First-principles data

Crystal & Symmetry & Functional & Magnetic moment [μB/atom] \\
\hline
gadolinium oxyhydroxide (GdO(OH)) & No. 11 & r²SCAN & 0.00 \\
Cs$_6$PtTe$_2$ & No. 71 & GGA-PBE & 0.00 \\